Calculated properties

DFT-r2SCAN run on L10 NiPt(201) surface in P4/mmm finished: surface formation energy = 2.0 J m-2
DFT-r2SCAN run on Mg8Ir2Ag in C2/m finished: perceptual lightness L* = 83, a* value = -1, CIELAB b* (+ yellow, − blue) = 1, colour coordinate C* (CIELAB) = 2
DFT-r2SCAN run on Ca3Si2P4 in P2_1/c, at 300 K finished: κ_L,a = 6.1 W/m·K, κ_L along b = 5.6 W/m·K, lattice thermal conductivity along [001] = 7.2 W/m·K
r2SCAN+SOC run on Lu4SnN2S in P-6m2 finished: density of states within about 0.2 eV of the Fermi energy = 0.272 states/eV per atom
r2SCAN+U run on MgNiO2 in R-3m, temperature: 300 (remark: without scattering by spins) finished: lattice thermal conductivity along the most conductive direction at 300 K (BTE, r2SCAN+U) = 27.38 W/m·K, r2SCAN+U BTE mean phonon thermal conductivity at 300 K neglecting phonon-isotope scattering = 27.38 W/m·K, κ_ph,a (300 K, r2SCAN+U BTE) = 27.38 W/m·K, b-axis lattice thermal conductivity κ_l at T = 300 K from Boltzmann transport theory at the r²SCAN+U level = 27.38 W/m·K, κ_L along c at 300 K (r2SCAN+U, phonon BTE) = 22.68 W/m·K
PBEsol+U run on Gd3RuO7 in Cmcm (remark: has imaginary modes; without LO-TO splitting) finished: maximum zone-center phonon frequency (no LO-TO splitting) = 773 1/cm
r2SCAN+rVV10 run on a-In8Se56S36 (remark: a learned potential made the glass) finished: mass per unit volume = 3.678 g/cm^3, E = 13.531 GPa, mean coordination number = 2.307, mean bond length = 2.364 Å, formation energy per atom (E_form) = -0.006 eV per atom
r2SCAN+rVV10 with HSE06 band edges run on K2LiInAs2 in Cmce, arsenic self-interstitial finished: donor level (0/+) above E_v = 0.57 eV, donor level (0/+) below E_c = 0.84 eV, acceptor level (−/0) above E_v = 0.83 eV, acceptor level (−/0) below E_c = 0.59 eV
DFT-r2SCAN run on Ni6Al2B in Fm-3m finished: DOS at E_F = 0.53 per eV per atom
DFT-HSE06 run on Ba2LaRuO6 in R-3, +1.5% biaxial strain in the (0001) plane (remark: not the ground state) finished: lowest q = 0 optical phonon frequency ν_opt (minus sign if imaginary) = 70.63 1/cm
r2SCAN shifted to the HSE06 gap run on Na2InO2F in Pmmn finished: n(0) = 1.72, electronic part of the relative permittivity (ε_el) = 2.96, optical constant n at 589 nm = 1.75, long-wavelength refractive-index anisotropy = 0.051, optical birefringence at 589 nm = 0.056, Abbe number (ν_d) = 29
r2SCAN+rVV10 run on Lu(OH)2Cl in P2_1/m finished: energy above the convex hull = 0.0 meV per atom, atomization energy per atom = 5.03 eV per atom, crystal density = 6.02 g/cm^3
r2SCAN+U run on TlRa2LaCu2O7 in Pmm2 finished: magnetic moment per atom = 0.0 μB per atom
DFT-r2SCAN run on Cr5C2 in C2/c finished: magnetic moment per atom = 0.1 μB per atom
rVV10 run on Y2CI2 in P-3m1 finished: atomic volume = 27 Å^3/atom
DFT-r2SCAN run on AuCu3-type ThIn3 finished: bulk modulus = 72 GPa